| formula | symmetry | functional | result |
|---|---|---|---|
| NiAuIn | Imma | OFR2 | volume 18.0 Å³ per atom |
| Ag5La3 | Fdd2, #43 | DFT-r2SCAN | electronic density of states at the Fermi level N(E_F) 0.74 per eV per atom |
| Ca3SiP4 | Pnma, #62 | DFT-r2SCAN | average electron effective mass 1.00 mₑ |
| Fe2CoP | I-4 | DFT-r2SCAN | Drude plasma energy ħΩ_p 2.18 eV; RMS Fermi velocity 1.78 ×10⁵ m/s; λ × ρ_0 27.2 ×10⁻¹⁶ Ω m²; smallest intraband plasma frequency 1.84 eV; maximum plasma frequency 2.74 eV; resistivity scaling figure of merit ρλ for the best axis 19.0 ×10⁻¹⁶ Ω m² |